DFT results

Ni3InSnSe2 [R-3m] by DFT (r2SCAN) => average interband contribution to Im(ε) in the 800–2500 nm range 25
NbPd2Ge3 [Pmc21] by DFT (r2SCAN) => average interband contribution to Im(ε) in the 800–2500 nm range 32
Tm6FeSb2 [P-62m] by r2SCAN+rVV10 => average interband contribution to Im(ε) in the 800–2500 nm range 30
Hf3CoPd2Al3 [P-62m] by DFT (r2SCAN) => average interband contribution to Im(ε) in the 800–2500 nm range 27
Y2GaSn2 [C2/m] by DFT (r2SCAN) => average interband contribution to Im(ε) in the 800–2500 nm range 29
Y2RuSnSi [C2/m] by DFT (r2SCAN) => average interband contribution to Im(ε) in the 800–2500 nm range 24
Hf2ZnSb3 [P-4m2] by DFT (r2SCAN) => average interband contribution to Im(ε) in the 800–2500 nm range 26
Pd2Ag4Au5 [C2/m] by DFT (r2SCAN) => average interband contribution to Im(ε) in the 800–2500 nm range 26